formula	space group	system	method	remark	result	measured
orthorhombic Zr2NiSi3	Fmmm	point defect Ni_Si^{0} (site 2 of 2), relative to the pure elements, supercell of 24 atoms	PET-OMat-S (machine-learned potential)	-	defect formation energy 0.0 eV	-
hexagonal Er2Co7B3	P6/mmm	-	DFT (r2SCAN)	-	mean Bader charge (Er) 1.56 e; mean Bader charge (Co) -0.24 e; mean Bader charge (B) -0.48 e	-
orthorhombic Rb2AsO3F	Pnma	-	DFT (r2SCAN)	-	energy of formation -2.0 eV per atom	-
molybdenum/germanium(110) stack	-	-	r²SCAN with HSE06 band edges	-	electron barrier 0.49 eV; hole barrier 0.16 eV	-
orthorhombic CaNiIn	Pnma	-	DFT (r2SCAN)	-	plasma frequency 3.89 eV; rms Fermi velocity 4.71 ×10⁵ m/s; resistivity times mean free path 16.1 ×10⁻¹⁶ Ω m²; lowest plasma frequency 3.03 eV; highest plasma frequency 4.82 eV; resistivity times mean free path along best axis 10.5 ×10⁻¹⁶ Ω m²	-
triclinic C8H18Cl2N2O2Zn	P-1	-	r²SCAN+rVV10	-	field gradient Vzz (Zn) -2.64 ×10²¹ V/m²; field gradient's asymmetry (Zn) 0.12; quadrupole coupling size (Zn) 7.78 MHz; highest NQR line (Zn) 2.33 MHz	-
hexagonal EuYbSn	P6_3/mmc	Sn-119 Moessbauer spectrometry	DFT (r2SCAN)	-	isomer shift against CaSnO3 or SnO2 (Sn) 1.76 mm/s; quadrupole splitting (Sn) -0.43 mm/s; field gradient Vzz (Sn) 5.24 ×10²¹ V/m²; field gradient's asymmetry (Sn) 0.00	-
Ti3Ta2NbRu6	P4mm	neutral Nb-on-Ti antisite (site 1 of 3), 24-atom cell	hybrid DFT (HSE06)	-	density of states within about 0.4 eV of the Fermi level 0.775 states/eV per atom	-
monoclinic VFe5Ni6	C2/m	-	r²SCAN with spin–orbit coupling	-	spin magnetisation 1.36 T	-
MgHfAu4	C2/m	-	DFT (r2SCAN)	-	energy of formation -0.6 eV per atom	-
monoclinic RhIr2Te6	C2/m	(100) facet, 10.0-Å-thick slab	DFT (LDA)	-	density of states within about 0.2 eV of the Fermi level 0.492 states/eV per atom	-
orthorhombic CoNi	Pmma	under 20 GPa	DFT (LDA)	-	density of states within about 0.2 eV of the Fermi level 1.005 states/eV per atom; mean Fermi velocity 2.669 10⁵ m/s; spin polarisation near the Fermi level -70.02 %; largest spin moment on one atom 1.585 μB; orbital moment of the most magnetic element 0.063 μB	CoNi (Fm-3m) at ambient pressure: ordered moment 1.8 μB (for Co, neutron diffraction)
orthorhombic HgCd2SeS2	Cmc2_1	point defect v_Hg	r²SCAN+rVV10 with HSE06 band edges	further charges may be stable	zero phonon line (electron capture at charge -1) 0.63 eV; relaxation energy (electron capture at charge -1) 0.56 eV; mean phonon energy (electron capture at charge -1) 15 meV; lower bound on the Huang Rhys factor (electron capture at charge -1) 38.0; classical barrier to nonradiative capture (electron capture at charge -1) 0.00 eV	-
monoclinic Co4(C2O4)(PO4)2·2H2O	P2_1/c	-	r²SCAN+U+rVV10	-	nearest neighbours (H–O) 0.98 Å; nearest neighbours (C–O) 1.25 Å; nearest neighbours (P–O) 1.53 Å; nearest neighbours (Co–O) 2.01 Å	-
monoclinic Y2HfTaN4	P2/m	-	DFT (r2SCAN)	-	states at Fermi level with spin-orbit coupling 0.28 per eV per atom; cohesive energy with spin-orbit coupling 6.86 eV/atom	-
trigonal PaTaVO6	P-31c	-	r²SCAN+U	-	sizes of spin moments (with spin-orbit coupling, V) 2.32 μB	-
MgPb3Sn2Te6	P3m1	-	PET-OMat-S (machine-learned potential)	-	lowest optical phonon at the zone centre (negative if imaginary) 22.14 cm⁻¹	-
monoclinic CoZrBr6	C2/c	-	r²SCAN+U+rVV10 shifted to the HSE06 gap	-	refractive index at long wavelengths 2.09; electronic permittivity 4.36; refractive index at 589 nm 2.18; birefringence at long wavelengths 0.053; birefringence at 589 nm 0.068; Abbe number 14	-
tetragonal BeAg2SiS4	I-42m	-	DFT-PBEsol	-	shear modulus (Hill average) 27.98 GPa; Young's modulus (Hill average) 74.97 GPa; elastic constant C11 93.14 GPa; elastic constant C12 64.43 GPa; elastic constant C13 66.88 GPa; elastic constant C33 129.2 GPa	-
monoclinic C10H10Fe	P2_1/c	under 3 GPa	DD-r²SCANH	-	theoretical band gap 6.7 eV	-
hexagonal plutonium trifluoride	P6_3/mmc	+2.4% uniaxial strain parallel to [11-20]	DFT-PBEsol	-	largest spin moment on one atom 4.406 μB; energy relative to the unstrained cell 2.725 meV/atom; uniaxial stress, positive in tension 2.854 GPa	-
orthorhombic Ag2BiF5	Pnma	-	DFT (r2SCAN)	-	nearest neighbours (Bi–F) 2.24 Å; nearest neighbours (Ag–F) 2.49 Å	-
orthorhombic KHg2InSe4	I222	-	r²SCAN+rVV10	-	field gradient Vzz (K) 0.63 ×10²¹ V/m²; field gradient's asymmetry (K) 0.56; quadrupole coupling size (K) 0.925 MHz; highest NQR line (K) 0.486 MHz; field gradient Vzz (In) -0.49 ×10²¹ V/m²; field gradient's asymmetry (In) 0.76	-
monoclinic CaZnSiO4·H2O	Cc	-	hybrid DFT (HSE06)	-	theoretical least direct gap 5.61 eV; theoretical band gap with spin-orbit coupling 5.61 eV	-